compound	symmetry	case	theory	remark	result
Au2BaGeTe4	No. 23	-	HSE06 hybrid DFT	without LO-TO splitting	highest-frequency Γ mode without LO–TO splitting 232 cm^-1
AgPdY2	No. 123	-1% (110) biaxial strain	HSE06 hybrid DFT	-	average volume per atom 22.6 Å3/atom
BBaIr2P	No. 107	-	r2SCAN meta-GGA	-	imaginary part of the interband dielectric function at 3 eV 10; imaginary part of the interband dielectric function at 5 eV 8.0
O4SnTi	No. 119	-	r2SCAN meta-GGA	-	energy above the ground-state hull 82 meV/atom; E_coh per atom 5.73 eV atom⁻¹; density 5.06 g/cc; ΔEf with SOC -2.512 eV atom⁻¹
AgRbS4Sb2	No. 15	-	r2SCAN+rVV10	-	stiffness matrix element C46 -5.8 GPa
GaTeS (S content 88.6%)	No. 194	chemically disordered alloy	HSE06 hybrid DFT	The cell didn't keep the structure that is given, since the atoms of one kind of site moved 0.13 Å together, so its values are those of a distorted form	bandgap calculated with spin–orbit coupling (SOC) 2.24 eV; calculated direct gap Eg^dir 2.52 eV
Sc3ZrN3	I-43m	-	r2SCAN meta-GGA	-	scandium electric field gradient (Vzz) 1.60 ×10²¹ V/m²; EFG asymmetry parameter η at the Sc site 0.14; magnitude of CQ(Sc) 8.50 MHz; position of the highest-frequency peak in the scandium NQR spectrum 1.82 MHz; zirconium electric field gradient (Vzz) -4.53 ×10²¹ V/m²; EFG asymmetry parameter η at the Zr site 0.00
Sc2Cu2Si3	Cmcm	-	r2SCAN meta-GGA	-	lightness (L*) 77; a* value 1; b* (CIELAB color) 1; C* (CIELAB color) 2
Ag2BaGeS4	No. 121	-	r2SCAN+rVV10	-	calculated direct gap Eg^dir 1.39 eV
C6H8Cl2N4S2	P21/c	-	r2SCAN+rVV10	-	energy separation between the two highest valence bands 0.12 eV
rocksalt tantalum carbide	No. 225	-3.6% (111) biaxial strain, out-of-plane dimension fixed	AM05	-	calculated Eg 0.00 eV
VW5Mo6	Immm	Nb substituting for Mo (next to 2 V and 6 W), 1 in 12	r2SCAN meta-GGA	-	a-axis lattice constant 4.458 Å; unit-cell parameter b 6.303 Å; lattice parameter c 13.36 Å; mean distance between the dopant and its 8 nearest neighbours 2.746 Å; relative change in mean atomic volume 0.563 %
B3GaHf3Tl2	No. 150	-	GGA-PBEsol	-	density 12.14 g/cc; energy relative to the most stable decomposition products 126 meV/atom; total DOS at the Fermi energy 0.44 per eV per atom
PtS2V	No. 194	-	r2SCAN meta-GGA	-	stiffness matrix element C11 196 GPa; stiffness matrix element C12 73.1 GPa; stiffness matrix element C13 78.2 GPa; stiffness matrix element C33 583 GPa; stiffness matrix element C44 57.0 GPa
amorphous Ge21Te52Se27	-	-	r2SCAN meta-GGA	a learned potential made the glass	static dielectric constant ε0 21.694
GeO4Si	No. 82	-	r2SCAN meta-GGA	-	shear modulus 25 GPa; Young's modulus E 58 GPa